First-principles data

With r2SCAN+rVV10, we obtain for amorphous 28.6Al2O3–57.1SnO2–14.3In2O3 (mol%) (remark: a learned potential made the glass) a mean Born charge (Al) of 2.92 e, a mean Born charge (In) of 3.28 e, a mean Born charge (O) of -2.01 e and a mean Born charge (Sn) of 3.97 e.
Calculations on amorphous Si36Ge8Se56 with r2SCAN+rVV10 (remark: a learned potential made the glass) yield a mean Born charge (Ge) of 1.19 e, a mean Born charge (Se) of -1.28 e and a mean Born charge (Si) of 1.73 e.
With r2SCAN+rVV10, we obtain for amorphous Ge31Te37Se32 (remark: a learned potential made the glass) a mean Born charge (Ge) of 2.23 e, a mean Born charge (Se) of -1.57 e and a mean Born charge (Te) of -0.53 e.
With r2SCAN+rVV10, we obtain for amorphous Hf0.65Ba0.35O0.986N0.443 (remark: a learned potential made the glass) a mean Born charge (Ba) of 2.79 e, a mean Born charge (Hf) of 4.29 e, a mean Born charge (N) of -2.96 e and a mean Born charge (O) of -2.47 e.